DFT results

Sr17MgCu18P18 (P-3m1, no. 164) was studied in HSE06, where its magnetic moment equals 0.00 μB/formula unit.
KCoCl4 (C2/c, no. 15) was studied in r²SCAN+rVV10, where its magnetic moment equals 0.00 μB/formula unit.